formula & symmetry & system & functional & remark & result & expt. \\
\hline
BiCu3Se4 & Pmn21 & - & DFT (r2SCAN) & - & elastic constant (C44) 11.0 GPa; elastic constant (C55) 11.5 GPa; elastic constant (C66) 14.3 GPa & - \\
GaInSeTe & - & two-dimensional structure & r2SCAN+D3(BJ)-ATM & doubtful & ionization energy 5.48 eV & - \\
PbSnTe2 & R3m & - & r2SCAN and r2SCAN+rVV10 & - & electronic permittivity 19.9; ionic permittivity 19.4; refractive index 4.46; birefringence 0.381; reflectance below the gap 0.402; electronic polarisability 28.2 Å³ per formula unit & Pb0.50Sn0.50Te (alloy, NaCl type, Fm-3m): electronic permittivity = 39.3 (4.5e+20 carriers per cm³, 300 K, p-type, Drude fit, infrared reflectivity) \\
NbO4Rh & P2/c & T = 600 K & DFT (r2SCAN) & - & frequency below which heat is carried (50%) 79 cm-1; frequency below which heat is carried (90%) 248 cm-1 & - \\
CuMg2O3 & C2/m & T = 300 K & DFT (r2SCAN) & - & median speed (heat carriers along the worst direction) 2.9 km/s; median lifetime (heat carriers along the worst direction) 11 ps & - \\
Ca6SiZn5 & Cmmm & - & DFT (r2SCAN) & - & mean Bader basin volume (Ca) 15.1 Å³; mean Bader basin volume (Zn) 32.0 Å³; mean Bader basin volume (Si) 38.3 Å³ & - \\
F6LiNaU & P42nm & - & r2SCAN+U & - & energy above hull 78 meV/atom; density 4.97 g/cm³ & - \\
baddeleyite-type hafnium oxide & - & F_O-Nb_Hf associate & hybrid DFT (HSE06) & shallow levels aren't counted & highest stable charge 2 e & - \\
C3Hf4N & R-3m & - & r2SCAN+rVV10 & - & bulk modulus 257 GPa & - \\
CrRh2 & P63/mmc & (0001) facet, 6.4-Å-thick slab & hybrid DFT (HSE06) & doubtful: it includes the strain energy of another functional's geometry & surface energy 1.37 J/m2 & - \\
CaCuP & P63/mmc & - & hybrid DFT (HSE06) & doubtful: it includes the strain energy of another functional's geometry & energy of formation -0.95 eV/atom & - \\
At2Ge & P-3m1 & - & r2SCAN+rVV10 & - & net moment 0.00 μB/atom & - \\